Computed values

| formula | symmetry | functional | result |
|---|---|---|---|
| Ag8GeTe6 | P1, triclinic | r²SCAN+rVV10 | field gradient Vzz (Ge) -1.58 ×10²¹ V/m²; field gradient's asymmetry (Ge) 0.50; quadrupole coupling size (Ge) 7.49 MHz; highest NQR line (Ge) 1.22 MHz |
| YbRbFr2Cl6 | Fm-3m, cubic | r²SCAN+rVV10 | field gradient Vzz (Cl) 2.90 ×10²¹ V/m²; field gradient's asymmetry (Cl) 0.24; quadrupole coupling size (Cl) 5.73 MHz; highest NQR line (Cl) 2.89 MHz |
| BaTlAsS4 | P21/m, monoclinic | r²SCAN+rVV10 | field gradient Vzz (As) 2.86 ×10²¹ V/m²; field gradient's asymmetry (As) 0.68; quadrupole coupling size (As) 21.5 MHz; highest NQR line (As) 11.6 MHz |
| ScCuBi2S5 | Cmc21, orthorhombic | DFT-r2SCAN | field gradient Vzz (Cu) -0.97 ×10²¹ V/m²; field gradient's asymmetry (Cu) 0.38; quadrupole coupling size (Cu) 5.17 MHz; highest NQR line (Cu) 2.65 MHz; field gradient Vzz (Sc) 1.03 ×10²¹ V/m²; field gradient's asymmetry (Sc) 0.09 |
| K3Cu3As2 | R-3m | DFT-r2SCAN | field gradient Vzz (Cu) -8.67 ×10²¹ V/m²; field gradient's asymmetry (Cu) 0.14; quadrupole coupling size (Cu) 46.1 MHz; highest NQR line (Cu) 23.1 MHz; field gradient Vzz (As) 0.56 ×10²¹ V/m²; field gradient's asymmetry (As) 0.00 |
| Ga2Zn5Y | Immm, orthorhombic | DFT-r2SCAN | field gradient Vzz (Y) -2.73 ×10²¹ V/m²; field gradient's asymmetry (Y) 0.79; field gradient Vzz (Ga) 1.59 ×10²¹ V/m²; field gradient's asymmetry (Ga) 0.98; quadrupole coupling size (Ga) 6.59 MHz; highest NQR line (Ga) 3.78 MHz |
| Sn4BiS7 | Cm, monoclinic | r²SCAN+rVV10 | field gradient Vzz (Bi) -12.4 ×10²¹ V/m²; field gradient's asymmetry (Bi) 0.47; quadrupole coupling size (Bi) 127 MHz; highest NQR line (Bi) 20.7 MHz |
| NbTa2Ti2C5 | R3m, rhombohedral | DFT-r2SCAN | field gradient Vzz (Nb) -0.38 ×10²¹ V/m²; field gradient's asymmetry (Nb) 0.00; quadrupole coupling size (Nb) 2.95 MHz; highest NQR line (Nb) 0.492 MHz |
| C18H16CuNa2O16 | P-1, triclinic | r²SCAN+rVV10 | field gradient Vzz (Na) 0.54 ×10²¹ V/m²; field gradient's asymmetry (Na) 0.84; quadrupole coupling size (Na) 1.35 MHz; highest NQR line (Na) 0.748 MHz; field gradient Vzz (Cu) -5.81 ×10²¹ V/m²; field gradient's asymmetry (Cu) 0.04 |
| Sr2Pd6SiB | R-3m | DFT-r2SCAN | field gradient Vzz (Sr) 0.32 ×10²¹ V/m²; field gradient's asymmetry (Sr) 0.00; quadrupole coupling size (Sr) 2.33 MHz; highest NQR line (Sr) 0.388 MHz; field gradient Vzz (Pd) -7.96 ×10²¹ V/m²; field gradient's asymmetry (Pd) 0.22 |
| AlRbSi | P4/nmm, tetragonal | DFT-r2SCAN | field gradient Vzz (Rb) 2.58 ×10²¹ V/m²; field gradient's asymmetry (Rb) 0.00; quadrupole coupling size (Rb) 8.33 MHz; highest NQR line (Rb) 4.16 MHz; field gradient Vzz (Al) -0.41 ×10²¹ V/m²; field gradient's asymmetry (Al) 0.00 |
| Rb3ScCr2Se6 | C2/m | r²SCAN+rVV10 | field gradient Vzz (Sc) 1.05 ×10²¹ V/m²; field gradient's asymmetry (Sc) 0.15; quadrupole coupling size (Sc) 5.60 MHz; highest NQR line (Sc) 1.20 MHz; field gradient Vzz (Cr) 0.156 ×10²¹ V/m²; field gradient's asymmetry (Cr) 0.41 |